First-principles data

r2SCAN gives Li10B14O25Cl2 [F23] (remark: signs depend on the cell's orientation) a Pockels coefficient r41 of -0.39 pm/V.

r2SCAN gives AgBS2 [P21] (remark: signs depend on the cell's orientation) a Pockels coefficient r52 of 0.66 pm/V and a Pockels coefficient r41 of -0.13 pm/V.

r²SCAN and r²SCAN+rVV10 predicts that ZnGa2Te3Se [P1] (remark: signs depend on the cell's orientation) has a Pockels coefficient r43 of 0.69 pm/V, a Pockels coefficient r31 of 0.59 pm/V, a Pockels coefficient r11 of 0.56 pm/V, a Pockels coefficient r22 of 0.51 pm/V, a Pockels coefficient r53 of 0.49 pm/V and a Pockels coefficient r32 of 0.42 pm/V.

r2SCAN gives BaInBF6 [P1] (remark: signs depend on the cell's orientation) a Pockels coefficient r33 of -5.43 pm/V, a Pockels coefficient r21 of -1.92 pm/V, a Pockels coefficient r31 of 1.55 pm/V, a Pockels coefficient r32 of -1.51 pm/V, a Pockels coefficient r22 of 1.25 pm/V and a Pockels coefficient r12 of 1.04 pm/V.

r2SCAN predicts that ZnSc2GeO6 [R3] (remark: signs depend on the cell's orientation) has a Pockels coefficient r13 of -2.65 pm/V, a Pockels coefficient r51 of -1.23 pm/V, a Pockels coefficient r22 of -0.93 pm/V, a Pockels coefficient r11 of -0.90 pm/V, a Pockels coefficient r33 of 0.39 pm/V and a Pockels coefficient r41 of -0.09 pm/V.

r2SCAN predicts that Cu4La4O4Se3S [P4mm] (remark: signs depend on the cell's orientation) has a Pockels coefficient r51 of -0.59 pm/V, a Pockels coefficient r33 of -0.32 pm/V and a Pockels coefficient r13 of -0.01 pm/V.

r2SCAN gives Al2InP3 [Cc] (remark: signs depend on the cell's orientation) a Pockels coefficient r23 of 0.76 pm/V, a Pockels coefficient r13 of 0.74 pm/V, a Pockels coefficient r53 of -0.05 pm/V and a Pockels coefficient r31 of 0.01 pm/V.

r2SCAN gives YCa2SbO6 [Pc] (remark: signs depend on the cell's orientation) a Pockels coefficient r51 of 0.80 pm/V, a Pockels coefficient r62 of 0.56 pm/V, a Pockels coefficient r53 of 0.39 pm/V and a Pockels coefficient r33 of -0.12 pm/V.

r²SCAN and r²SCAN+rVV10 predicts that Al2GeTe [I-42d] (remark: signs depend on the cell's orientation) has a Pockels coefficient r63 of 2.68 pm/V and a Pockels coefficient r41 of 2.58 pm/V.

r2SCAN predicts that SnBi2SrO6 [R3] (remark: signs depend on the cell's orientation) has a Pockels coefficient r51 of -12.5 pm/V, a Pockels coefficient r13 of -12.5 pm/V, a Pockels coefficient r33 of -11.4 pm/V, a Pockels coefficient r22 of -8.79 pm/V, a Pockels coefficient r41 of -5.93 pm/V and a Pockels coefficient r11 of -5.13 pm/V.

r²SCAN and r²SCAN+rVV10 gives rubidium disulfide [P-62m] (remark: signs depend on the cell's orientation) a Pockels coefficient r11 of -0.35 pm/V.

r2SCAN gives strontium zinc silicate [P-421m] (remark: signs depend on the cell's orientation) a Pockels coefficient r41 of 0.56 pm/V and a Pockels coefficient r63 of 0.23 pm/V.

r2SCAN gives ZnGa2Se2S2 [P1] (remark: signs depend on the cell's orientation) a Pockels coefficient r52 of 2.94 pm/V, a Pockels coefficient r41 of 2.93 pm/V, a Pockels coefficient r63 of 2.87 pm/V, a Pockels coefficient r43 of 0.53 pm/V, a Pockels coefficient r32 of 0.44 pm/V and a Pockels coefficient r22 of 0.36 pm/V.

r2SCAN gives YInP2O8 [I-4m2] (remark: signs depend on the cell's orientation) a Pockels coefficient r51 of -0.39 pm/V and a Pockels coefficient r13 of 0.15 pm/V.

r²SCAN and r²SCAN+rVV10 gives In2ZnSe3S [P1] (remark: signs depend on the cell's orientation) a Pockels coefficient r51 of 0.21 pm/V, a Pockels coefficient r11 of 0.21 pm/V, a Pockels coefficient r12 of 0.18 pm/V, a Pockels coefficient r42 of -0.17 pm/V, a Pockels coefficient r61 of 0.17 pm/V and a Pockels coefficient r32 of -0.15 pm/V.

r²SCAN and r²SCAN+rVV10 predicts that GaInP2S8 [P222] (remark: signs depend on the cell's orientation) has a Pockels coefficient r41 of -2.50 pm/V, a Pockels coefficient r52 of -1.13 pm/V and a Pockels coefficient r63 of -0.89 pm/V.

r²SCAN and r²SCAN+rVV10 predicts that Bi2Ba4O [I4mm] (remark: signs depend on the cell's orientation) has a Pockels coefficient r33 of -4.88 pm/V, a Pockels coefficient r51 of 4.26 pm/V and a Pockels coefficient r13 of 2.89 pm/V.

r2SCAN gives zinc diphosphide [Pna21] (remark: signs depend on the cell's orientation) a Pockels coefficient r42 of 1.97 pm/V, a Pockels coefficient r23 of 1.52 pm/V, a Pockels coefficient r33 of 1.16 pm/V, a Pockels coefficient r13 of -1.05 pm/V and a Pockels coefficient r51 of -1.04 pm/V.

r²SCAN and r²SCAN+rVV10 gives ZnIn2Te3S [P1] (remark: signs depend on the cell's orientation) a Pockels coefficient r21 of -0.39 pm/V, a Pockels coefficient r43 of -0.33 pm/V, a Pockels coefficient r62 of -0.33 pm/V, a Pockels coefficient r42 of -0.30 pm/V, a Pockels coefficient r12 of 0.04 pm/V and a Pockels coefficient r61 of 0.00 pm/V.

r2SCAN gives La3WO9B [P63] (remark: signs depend on the cell's orientation) a Pockels coefficient r33 of 3.00 pm/V, a Pockels coefficient r13 of -0.38 pm/V, a Pockels coefficient r51 of -0.25 pm/V and a Pockels coefficient r41 of 0.14 pm/V.

r²SCAN and r²SCAN+rVV10 predicts that ordered CdSe0.25S0.75 [R3m] (remark: signs depend on the cell's orientation) has a Pockels coefficient r33 of -3.90 pm/V, a Pockels coefficient r22 of -2.67 pm/V, a Pockels coefficient r13 of 1.71 pm/V and a Pockels coefficient r51 of 1.70 pm/V.

r²SCAN and r²SCAN+rVV10 gives Zn2TeSe [Cm] (remark: signs depend on the cell's orientation) a Pockels coefficient r11 of -3.09 pm/V, a Pockels coefficient r23 of 2.56 pm/V, a Pockels coefficient r42 of 2.54 pm/V, a Pockels coefficient r53 of 1.80 pm/V, a Pockels coefficient r31 of 1.80 pm/V and a Pockels coefficient r33 of -1.35 pm/V.

r²SCAN and r²SCAN+rVV10 predicts that Zn2CdMg2Se5 [Imm2] (remark: signs depend on the cell's orientation) has a Pockels coefficient r13 of 2.19 pm/V, a Pockels coefficient r51 of 2.13 pm/V, a Pockels coefficient r23 of -1.73 pm/V, a Pockels coefficient r42 of -1.73 pm/V and a Pockels coefficient r33 of 0.11 pm/V.

r2SCAN gives RbCO2N5 [Cc] (remark: signs depend on the cell's orientation) a Pockels coefficient r11 of -2.73 pm/V, a Pockels coefficient r23 of 2.63 pm/V, a Pockels coefficient r31 of 2.29 pm/V, a Pockels coefficient r42 of 1.86 pm/V, a Pockels coefficient r21 of 1.44 pm/V and a Pockels coefficient r51 of -1.10 pm/V.